DFT results

compound  symmetry  system  functional  remark  result
MgSiAsP  Cc  -  DFT (r2SCAN)  -  single-axis r.m.s. amplitude of vibration of Mg at 0 K 6.0 pm; single-axis r.m.s. amplitude of vibration of Mg at 300 K 11.1 pm; single-axis r.m.s. amplitude of vibration of Si at 0 K 4.9 pm; single-axis r.m.s. amplitude of vibration of Si at 300 K 8.6 pm; single-axis r.m.s. amplitude of vibration of P at 0 K 5.0 pm; single-axis r.m.s. amplitude of vibration of P at 300 K 9.0 pm
Na₃Cd₂AsO₆  C2/m  oxygen vacancy defect, Wyckoff 4i, at 0.29 0 0.7 in direct coordinates  r2SCAN with HSE06 band edges  further charges may be stable  trap level Et − Ev (+1/+2) 1.86 eV; trap depth Ec − Et (+1/+2) 1.11 eV; trap level Et − Ev (0/+1) 1.94 eV; trap depth Ec − Et (0/+1) 1.03 eV
C3H6BiN9O  P21/c  -  r2SCAN shifted to the HSE06 gap + SOC  -  n∞ 2.05; high-frequency relative permittivity 4.19; refractive index at 589 nm 2.17; Δn (long-wavelength limit) 0.592; birefringence (λ = 589 nm) 0.692; Abbe value 10
TaNb₃AsP₃  Cm  -  DFT (LDA)  doubtful: it includes the strain energy of another functional's geometry  heat of formation -1.0 eV per atom
Ca(BF₄)₂ (calcium tetrafluoroborate)  C2/m  -  hybrid DFT (HSE06)  -  computed Eg 10.3 eV
RbHoS₂(10-11) grown on Sc₂Se₃(001)  -  -  r2SCAN+rVV10 with HSE06 band edges  4f levels left out  VBO (RbHoS₂ − Sc₂Se₃) -1.07 eV; CBO (RbHoS₂ − Sc₂Se₃) 0.83 eV
Au₂AgCuIn₂  P-4m2  -  SevenNet-l3i5 (machine-learned potential)  -  lowest Γ-point phonon frequency excluding acoustic modes (imaginary reported as negative) 45.52 cm⁻¹
Sc6RhIn5  Cmmm  -  DFT (r2SCAN)  -  volume 21 Å³ per atom
LiGeF₅  C2/c  -  DFT (r2SCAN)  -  heat of formation -2.8 eV per atom
MgZnFe₂Pd₁₂  I4/mmm  -  SevenNet-l3i5 (machine-learned potential)  -  volume 15 Å³ per atom
AgCd₂AlO₄  I-42m  mobile electrons  HSE06 + SOC  -  (PF/τ)_max (300 K) 2.2 ×10¹⁰ W/(m K² s); (PF/τ)_max (600 K) 6.0 ×10¹⁰ W/(m K² s); (PF/τ)_max (900 K) 11 ×10¹⁰ W/(m K² s)
Ag2AsS2  C2/m  -  DFT (r2SCAN)  metallic, and in good metals electrons carry most of the heat  K/μ 4.90; speed of longitudinal sound waves 3.42 km/s; transverse wave speed cT 1.37 km/s; average elastic wave velocity vm 1.55 km/s; θ_Debye 163 K; amorphous limit of the lattice thermal conductivity 0.43 W/m-K
TaMnRuGa  F-43m  -  DFT (r2SCAN)  -  minimum Mn–Ga interatomic distance 2.67 Å; minimum Ta–Mn interatomic distance 2.67 Å; minimum Ta–Ru interatomic distance 2.67 Å
Lu4Zr3O12  P1  O vacancy, site 1a at 0.57 0.12 0.46  hybrid DFT (HSE06)  further charges may be stable  trap level Et − Ev (+1/+2) 3.84 eV; trap depth Ec − Et (+1/+2) 2.11 eV; trap level Et − Ev (0/+1) 4.21 eV; trap depth Ec − Et (0/+1) 1.74 eV; trap level Et − Ev (−1/0) 5.14 eV; trap depth Ec − Et (−1/0) 0.81 eV
La₂Fe₂Co₁₅  R-3m  -  r2SCAN+DMFT at 600 K with a fixed double counting, paramagnetic  -  DMFT spectral gap in the paramagnetic state 0.0 eV; maximum DMFT instantaneous local moment √⟨m_z²⟩ 2.47 Bohr magnetons; long-lived local magnetic moment (DMFT) 1.98 Bohr magnetons
YZn4Ga3  P4/mmm  -  DFT (r2SCAN)  -  unscreened Drude plasma frequency ħω_p 5.76 eV; minimum unscreened plasma energy over polarizations 4.53 eV; lowest plasmon frequency 13.78 eV; solar absorptance at zero transmittance 39 %; VLT (10 nm film) 17 %; width of the hyperbolic region 0.00 eV